First-principles data

Within HSE06 hybrid DFT, tetragonal SrThV2O8 (#119) is found to have a computed energy band gap of 4.58 eV. boron phosphide (110) with a lanthanum overlayer was studied in r2SCAN with HSE06 band edges (remark: this method failed a lab check: a barrier's change between two contacts on one III–V crystal; this method failed a lab check: a barrier's change between two nitrides or other such compounds on Si or Ge), where its Schottky barrier to the conduction band equals 1.24 eV and its Schottky barrier to the valence band equals 0.705 eV. Within r2SCAN meta-GGA, orthorhombic KLi2As (#59) is found to have a highest lattice vibrational frequency of 469 cm^-1, an ωLO,max at Γ of 455 cm^-1, a mean vibrational frequency of 219 cm^-1, a Debye temp. (from avg. phonon frequency) of 420 K, a largest frequency gap in the phonon band structure of 39 cm^-1 and a zero-point energy (ZPE) of 40.8 meV atom⁻¹. rhombohedral Ag6AlF12 (#148) was studied in r2SCAN meta-GGA, where its C15 equals -0.1 GPa. orthorhombic ZrGe3 (#63) was studied in r2SCAN meta-GGA, where its ε1 at 633 nm equals 2.3 and its imaginary dielectric function ε2(633 nm) equals 31. V_{Li} in monoclinic Li3Zn2SbO6 (#12) (2a site at x = 0, y = 0, z = 0, growth conditions giving the lowest defect formation energy) was studied in r2SCAN with HSE06 band edges (remark: further charges may be stable), where its charge-state +1 formation energy (EF at the VB maximum) equals 2.77 eV, its charge-state 0 formation energy (EF at the VB maximum) equals 1.88 eV and its charge-state -1 formation energy (EF at the VB maximum) equals 2.92 eV. Within r2SCAN meta-GGA, NiB4 (Cm) is found to have a C44 of 140 GPa, a C55 of 37.8 GPa, a C66 of 161 GPa, a C15 of 27.0 GPa, a C25 of 20.3 GPa and a C35 of 88.0 GPa. Cr3Si-type triniobium aluminide was studied in r2SCAN meta-GGA, where its DOS within ~0.4 eV of EF equals 1.224 states/eV per atom. The (0001) surface of trigonal SrIrTeO6 (#149) (outermost layer a half layer of Sr, subsurface 3 O) was studied in r2SCAN meta-GGA, where its mean in-plane tensile surface stress equals -1.0 N/m. tetragonal Ag2LuGaSe4 (#82) was studied in SCAN, where its computed lowest direct band-gap energy E_dir equals 1.539 eV. PtAu2Zn2 (Cmmm) was studied in r2SCAN meta-GGA, where its R(450 nm) equals 51 %, its R(550 nm) equals 60 %, its R(633 nm) equals 67 % and its R(650 nm) equals 68 %. the 2D heterostructure magnesium chloride/mercuric iodide was studied in r2SCAN+rVV10, where its binding energy per unit area equals 7.43 meV/Å^2, its separation between the two sheets equals 3.60 Å and its interfacial dipole equals -0.0560 eV.